Calculations on a neutral missing O atom (v_{O}) (next to 3 Si) in GeSiO4 (Pmmm) (48-atom supercell, referenced to the pure elements) with SCAN+rVV10 (remark: doubtful: it includes the strain energy of another functional's geometry) yield a formation energy of 7.1 eV.